{"compound": "Sr2CuO3", "space_group": "Immm", "system": "+2.4% biaxial strain in the (001) plane", "method": "PBEsol+DMFT", "Sommerfeld constant [mJ/(mol K²)]": 2.472}
{"compound": "AlRh₂Si", "space_group": "P4/mmm, tetragonal", "method": "PBEsol+DMFT", "Sommerfeld constant [mJ/(mol K²)]": 3.280}
{"compound": "titanium(IV) selenide (TiSe2)", "space_group": "P6₃mc, hexagonal", "system": "-1.6% biaxial strain in the (0001) plane", "method": "PBEsol+DMFT", "Sommerfeld constant [mJ/(mol K²)]": 2.730}
{"compound": "ZnV₂Se₄", "space_group": "C2/m, monoclinic", "system": "+0.5% biaxial strain in the (001) plane", "method": "PBEsol+DMFT", "Sommerfeld constant [mJ/(mol K²)]": 25.396}
{"compound": "SrTiB₄", "space_group": "P6/mmm, hexagonal", "method": "PBEsol+DMFT", "Sommerfeld constant [mJ/(mol K²)]": 5.556}
{"compound": "Ti₃TaCd₂C₂", "space_group": "P3m1, trigonal", "system": "on the lattice of Ti3TaIn2C2", "method": "PBEsol+DMFT", "Sommerfeld constant [mJ/(mol K²)]": 15.136}
{"compound": "RuPd3Ge2Si2", "space_group": "P4mm", "system": "+0.75% biaxial strain in the (001) plane", "method": "PBEsol+DMFT", "Sommerfeld constant [mJ/(mol K²)]": 18.440}
{"compound": "HfTi₂N₂", "space_group": "Immm, orthorhombic", "system": "at 7.5 GPa", "method": "PBEsol+DMFT", "Sommerfeld constant [mJ/(mol K²)]": 5.730}
{"compound": "NbCo2Cu", "space_group": "Fm-3m", "system": "on the lattice of NbCo2Al", "method": "PBEsol+DMFT", "Sommerfeld constant [mJ/(mol K²)]": 5.580}
{"compound": "Sr4NiPtCu2P4", "space_group": "Imm2", "system": "-1% biaxial strain in the (001) plane", "method": "PBEsol+DMFT", "Sommerfeld constant [mJ/(mol K²)]": 7.21}
{"compound": "palladium monoselenide (PdSe)", "space_group": "P6₃/mmc, hexagonal", "method": "PBEsol+DMFT", "Sommerfeld constant [mJ/(mol K²)]": 2.198}
{"compound": "FeAlSn", "space_group": "I4mm, tetragonal", "system": "+0.75% biaxial strain in the (001) plane", "method": "PBEsol+DMFT", "Sommerfeld constant [mJ/(mol K²)]": 33.93}